At the r2SCAN+rVV10 level, (NH4)2MgF4 [P21/c] shows a minimum N–H interatomic distance of 1.03 angstrom, a minimum H–F interatomic distance of 1.71 angstrom and a minimum Mg–F interatomic distance of 1.99 angstrom.
At the r2SCAN meta-GGA level, ScHf3Ni2 [Pmc21] shows a minimum Hf–Ni interatomic distance of 2.51 angstrom and a minimum Sc–Ni interatomic distance of 2.58 angstrom.
According to r2SCAN meta-GGA, Ag6InAl [P4/mmm] has a nearest-neighbour Ag–Ag distance of 2.84 angstrom, a minimum Ag–Al interatomic distance of 2.84 angstrom and a minimum Ag–In interatomic distance of 2.95 angstrom.
According to r2SCAN meta-GGA, Y2Co2Cu [Immm] has a nearest-neighbour Co–Co distance of 2.36 angstrom, a minimum Co–Cu interatomic distance of 2.51 angstrom and a minimum Y–Co interatomic distance of 2.91 angstrom.
According to r2SCAN meta-GGA, CuAuF6 [P21/c] has a minimum Cu–F interatomic distance of 1.91 angstrom and a minimum Au–F interatomic distance of 2.05 angstrom.
According to r2SCAN+U, InTiVF6 [C2/c] has a minimum Ti–F interatomic distance of 1.98 angstrom, a minimum V–F interatomic distance of 2.08 angstrom and a minimum In–F interatomic distance of 2.73 angstrom.
According to r2SCAN+rVV10, RbAcSiSe4 [P21/m] has a minimum Si–Se interatomic distance of 2.24 angstrom, a minimum Ac–Se interatomic distance of 3.11 angstrom and a minimum Rb–Se interatomic distance of 3.52 angstrom.
At the r2SCAN+rVV10 level, Rb2CuAsCl6 [Fm-3m] shows a minimum Cu–Cl interatomic distance of 2.46 angstrom, a minimum As–Cl interatomic distance of 2.51 angstrom and a minimum Rb–Cl interatomic distance of 3.51 angstrom.
At the r2SCAN meta-GGA level, Ag6Zn6Bi [Immm] shows a nearest-neighbour Zn–Zn distance of 2.59 angstrom, a minimum Ag–Zn interatomic distance of 2.71 angstrom, a nearest-neighbour Ag–Ag distance of 2.74 angstrom and a minimum Ag–Bi interatomic distance of 3.15 angstrom.
According to r2SCAN+rVV10, Cs3PbU3Se8 [R-3m] has a minimum U–Se interatomic distance of 2.86 angstrom, a minimum Pb–Se interatomic distance of 3.06 angstrom and a minimum Cs–Se interatomic distance of 3.59 angstrom.
At the r2SCAN+rVV10 level, Cs2AsBrCl6 [Fm-3m] shows a minimum As–Cl interatomic distance of 2.33 angstrom, a minimum Br–Cl interatomic distance of 3.04 angstrom and a minimum Cs–Cl interatomic distance of 3.81 angstrom.
At the r2SCAN+rVV10 level, Ba3ScBi3 [Cmce] shows a minimum Sc–Bi interatomic distance of 2.86 angstrom and a minimum Ba–Bi interatomic distance of 3.48 angstrom.
At the r2SCAN+rVV10 level, RbTlTe5 [Cm] shows a nearest-neighbour Te–Te distance of 2.81 angstrom, a minimum Tl–Te interatomic distance of 3.46 angstrom and a minimum Rb–Te interatomic distance of 3.64 angstrom.
At the r2SCAN+rVV10 level, NaCHN4·H2O [Pmma] shows a minimum O–H interatomic distance of 0.98 angstrom, a minimum C–H interatomic distance of 1.08 angstrom, a nearest-neighbour N–N distance of 1.30 angstrom, a minimum C–N interatomic distance of 1.33 angstrom and a minimum Na–O interatomic distance of 2.35 angstrom.
According to r2SCAN+rVV10, Ce2CuBr8 [P1] has a minimum Cu–Br interatomic distance of 2.42 angstrom and a minimum Ce–Br interatomic distance of 2.87 angstrom.
At the r2SCAN meta-GGA level, Ca2IrO4 [Cmmm] shows a minimum Ir–O interatomic distance of 2.04 angstrom and a minimum Ca–O interatomic distance of 2.32 angstrom.
According to r2SCAN meta-GGA, PdAgAuIn [I-4m2] has a minimum Ag–Au interatomic distance of 2.87 angstrom, a minimum Pd–Ag interatomic distance of 2.87 angstrom and a minimum Pd–In interatomic distance of 2.87 angstrom.
According to r2SCAN meta-GGA, Mg2Pd3Cu [P4/mmm] has a minimum Pd–Cu interatomic distance of 2.62 angstrom and a minimum Mg–Pd interatomic distance of 2.68 angstrom.
According to r2SCAN meta-GGA, TiCr3Ni12 [P4/mmm] has a minimum Cr–Ni interatomic distance of 2.48 angstrom, a nearest-neighbour Ni–Ni distance of 2.49 angstrom and a minimum Ti–Ni interatomic distance of 2.50 angstrom.
According to r2SCAN meta-GGA, discandium carbide (Sc2C) [Cmcm] has a minimum Sc–C interatomic distance of 2.21 angstrom.
At the r2SCAN meta-GGA level, Rh3IrGa4 [P4/mmm] shows a minimum Rh–Ga interatomic distance of 2.60 angstrom and a minimum Ir–Ga interatomic distance of 2.61 angstrom.